Crystal	Space group	System	Functional	Remark	Result
orthorhombic AcMg2Au	Cmcm	-	r2SCAN meta-GGA	-	width of hyperbolic range 0.00 eV; mean interband ε2 from 800 to 2500 nm 36
cubic potassium fluorotitanate (K2TiF6)	Fm-3m	-	r2SCAN meta-GGA	-	nearest neighbours (Ti–F) 1.87 Å; nearest neighbours (K–F) 2.92 Å
AgIn4	I4/m	-	r2SCAN meta-GGA	-	elastic constant (C11) 53.5 GPa; elastic constant (C12) 44.3 GPa; elastic constant (C13) 48.7 GPa; elastic constant (C33) 47.1 GPa; elastic constant (C44) 3.0 GPa; elastic constant (C66) 1.7 GPa
trigonal ZrSnPtS6	P3m1	shear strain of +0.75% between the [1-100] and [0001] directions	PET-OMAD-S+D3(BJ) (machine-learned potential)	doubtful: it relaxed to a cell whose proportions differ from the given one's by over 8%	lowest optical phonon at the zone centre (negative if imaginary) 37.91 cm⁻¹
Al4C3(0001)/Ca2Si(100)	-	-	r2SCAN+rVV10 with HSE06 band edges	-	valence offset (film less substrate) -1.75 eV; conduction offset (film less substrate) -0.279 eV
triclinic MnGa2Se2S2	P1	temp. 600 K	r2SCAN meta-GGA	-	lattice thermal conductivity within one 100 nm grain (a) 1.9 W/(m K); lattice thermal conductivity within one 100 nm grain (b) 2.0 W/(m K); lattice thermal conductivity within one 100 nm grain (c) 2.8 W/(m K)
C18H12Br2F4N2	P-1	-	r2SCAN+rVV10	-	distance to the next valence band 0.01 eV
hexagonal Ti2S	P6_3/mmc	at the lattice parameters of Hf2S	HSE12	-	lowest optical phonon at the zone centre (negative if imaginary) 109.7 cm⁻¹
rhombohedral SrCaAg2Cl6	R3	-	r2SCAN+rVV10	-	electron mass (in the ab plane) 0.44 m_e; electron mass (along c) 0.42 m_e
HgCd5S3Se3	P3m1	-	SCAN+rVV10	-	theoretical smallest direct gap 0.556 eV
goethite (ferric oxyhydroxide)	-	-	r2SCAN+U	-	isochoric specific heat at 298 K 0.698 J/(g K)
tetragonal Cu3AsS4	I-42m	electron carriers	r2SCAN + spin-orbit coupling	The undoped crystal's own electrons and holes change the coefficient by 10 μV/K or more up to 10¹⁹ per cm³ at 300 K, up to 10²⁰ at 600 K and up to 10²⁰ at 900 K, and the second set's often at heavier doping and lower temperature too. Those values, of which some even have their sign reversed, hang on the overlap, and on giving electrons and holes the same relaxation time. r2SCAN can close a real gap. HSE06 gives these bands a gap of 0.72 eV	highest power factor over relaxation time (300 K) 4.6 ×10¹⁰ W/(m K² s); highest power factor over relaxation time (600 K) 12 ×10¹⁰ W/(m K² s); highest power factor over relaxation time (900 K) 20 ×10¹⁰ W/(m K² s)